Calculated properties

Task: estimate the DFT-r2SCAN result for tetragonal Ca11Bi2O11 (space group I4/mmm, tetragonal).
Answer: transparency bandwidth above the lowest plasmon energy 2.13 eV, energy width of the hyperbolic regime 2.27 eV, chroma C* 54, CIE 1976 lightness (L*) 83, CIELAB a* -14 and colour coordinate b* 53

Task: estimate the DFT-r2SCAN result for cubic Mg3ScO4 (space group Pm-3m, cubic).
Answer: transparency bandwidth above the lowest plasmon energy 4.49 eV, energy width of the hyperbolic regime 0.00 eV, chroma C* 110, CIE 1976 lightness (L*) 65, CIELAB a* 44 and colour coordinate b* 101

Q: What does DFT-r2SCAN give for monoclinic Nd5Se7 (space group C2/m, monoclinic)?
A: The transparency bandwidth above the lowest plasmon energy is 0.21 eV, the energy width of the hyperbolic regime is 0.63 eV, the chroma C* is 10, the CIE 1976 lightness (L*) is 53, the CIELAB a* is 0.00 and the colour coordinate b* is -10.